DFT results

Task: estimate the HSE06, as a correction to r²SCAN+rVV10 result for the (110) chalcopyrite AgAlTe₂ surface.
Answer: surface HSE06 ionisation potential (IP) for the lowest-energy facet 5.64 eV and surface electron affinity χ calculated with HSE06 3.33 eV

Task: estimate the HSE06, as a correction to r²SCAN+rVV10 result for the (02-21) surface of Rb2Cd3SnP4 (P-3m1).
Answer: surface HSE06 ionisation potential (IP) for the lowest-energy facet 3.75 eV and surface electron affinity χ calculated with HSE06 2.77 eV